- CuKC<sub>2</sub> [No. 131]: r2SCAN average Bader charge of K 0.85 e, average Bader charge of Cu 0.41 e, average Bader charge of C -0.63 e
- Pu<sub>3</sub>BaRb<sub>4</sub>O<sub>12</sub> [No. 148]: r2SCAN+U average Bader charge of Rb 0.86 e, average Bader charge of Ba 1.63 e, average Bader charge of Pu 2.68 e, average Bader charge of O -1.09 e
- VNbB<sub>4</sub> [No. 71]: r2SCAN average Bader charge of Nb 1.47 e, average Bader charge of V 1.28 e, average Bader charge of B -0.69 e
- Pd<sub>3</sub>NiTi<sub>2</sub>ZrAs<sub>4</sub> [No. 6]: r2SCAN average Bader charge of Zr 1.72 e, average Bader charge of Ti 1.45 e, average Bader charge of Ni -0.12 e, average Bader charge of Pd -0.43 e, average Bader charge of As -0.80 e